DFT results

Mg4Rh7As6 [No. 229], (111) surface plane by DFT-r2SCAN (remark: on the Rh side of (111), C next to Rh, O to Mg and Rh) -> barrier to splitting adsorbed CO2 in r2SCAN 1.47 eV, barrier to splitting gaseous CO2 in r2SCAN 0.595 eV, energy of CO2's fragments side by side in r2SCAN 0.01 eV, transition-state energy for splitting CO2 in r2SCAN 0.60 eV
CaSb2F8 [No. 12] by r2SCAN+rVV10 -> quadrupole coupling size (Sb) 427 MHz, highest NQR line (Sb) 126 MHz
Cs4MgCdGe2 [No. 12], keeping the Cs4MgCdPb2 lattice by DFT-r2SCAN -> bulk modulus 6 GPa
orthorhombic SiS2 [Ibam] by GW (G₀W₀@r2SCAN) -> calculated least direct gap 5.31 eV, quasiparticle weight at valence top 0.78, quasiparticle weight at conduction bottom 0.81
Ca5NbN5 [Pbcm] by DFT-r2SCAN -> mean electron mass 0.45 m_e
CaPt4Au8 [No. 12], Ag-on-Au substitution (next to 6 Au and 4 Pt), substitution level 1/16 by DFT-r2SCAN -> density of states within about 0.4 eV of the Fermi level 0.431 states/eV per atom
MgNi [Pm-3m], (110) surface by RPBE (remark: on (110), next to Ni) -> barrier to splitting gaseous CH4 in RPBE 1.23 eV, transition-state energy for splitting CH4 in RPBE 1.23 eV
Pd6AuIn5 [No. 71] by DFT-r2SCAN -> interband ε2 (3 eV) 8.7, interband ε2 (5 eV) 6.8
Sc4Ag2LiAl [No. 166] by MS-PBEl (remark: doubtful: it includes the strain energy of another functional's geometry) -> energy of formation -0.3 eV/atom
YAg3Co4O12 [Im-3] by r2SCAN+U shifted to the HSE06 gap -> refractive index at long wavelengths 2.78, electronic permittivity 7.70, refractive index at 589 nm 3.04, onset of direct absorption at 1 per μm 2.76 eV, calculated onset above band gap 0.16 eV, onset of direct absorption at 10 per μm 3.06 eV
Y4Ga3Sn [No. 44] by DFT-r2SCAN -> spin polarisation of current 12 %
In2HfCl2Br4 [C2/m], (001) surface, 11.9 Å film by DFT-PBEsol -> surface electron affinity 3.7 eV
CaFe2O4-type BaLa2O4 by DFT-r2SCAN -> mean electron mass 0.91 m_e
a-Y0.7Ta0.3O1.8 on top of 4H-SiC by r2SCAN with hybrid band edges (remark: a learned potential made the glass; this method failed a lab check: barrier for electrons) -> electron barrier 0.283 eV
Zr2PdNi3In2 [P-4m2] by DFT-r2SCAN -> density 8.982 g/cm³, mean distance to the nearest neighbour 2.734 Å, lattice constant a 4.488 Å, lattice constant c 6.376 Å, mean distance from the Ni site to its 8 nearest neighbours 2.743 Å
SrB2Se4 [No. 9] by DFT-r2SCAN (remark: without LO-TO splitting) -> top optical phonon 801 cm-1